First-principles data

We ran PBEsol on NbRhNi2 (space group P4/mmm) and found that its B0 is 248 GPa.
We ran r2SCAN+SOC on monoclinic Mg₃Zr₂TiN₆ (magnesium zirconium titanium nitride) (space group C2/m) (remark: The undoped crystal's own electrons and holes change the coefficient by 10 μV/K or more up to 10¹⁸ per cm³ at 900 K, and the second set's often at heavier doping and lower temperature too. Those values hang on the gap, and on giving electrons and holes the same relaxation time. r2SCAN usually makes a gap too narrow. HSE06 gives these bands a gap of 1.72 eV) and found that its relaxation-time-normalized electrical conductivity of the undoped crystal along its most conductive axis at 600 K is 0.00025 ×10¹⁸ per Ω m s, its relaxation-time-normalized electrical conductivity of the undoped crystal along its most conductive axis at 900 K is 0.018 ×10¹⁸ per Ω m s, its electrical conductivity divided by relaxation time (undoped, second-best conducting axis, 600 K) is 0.00023 ×10¹⁸ per Ω m s, its electrical conductivity divided by relaxation time (undoped, second-best conducting axis, 900 K) is 0.016 ×10¹⁸ per Ω m s, its σ/τ (no doping, third principal direction, T = 600 K) is 0.00017 ×10¹⁸ per Ω m s and its σ/τ (no doping, third principal direction, T = 900 K) is 0.013 ×10¹⁸ per Ω m s.
When CoVRhSe4 (space group Cm) is calculated with PET-OMat-S (machine-learned potential), the lowest q = 0 optical phonon frequency ν_opt (minus sign if imaginary) is 97.36 cm⁻¹.
We ran MACE-MPA-0 (machine-learned potential) on tetragonal MgAg₂SiTe₄ (space group I-42m) (-3% biaxial strain parallel to (100), zero out-of-plane strain) and found that its lowest q = 0 optical phonon frequency ν_opt (minus sign if imaginary) is 20.24 cm⁻¹.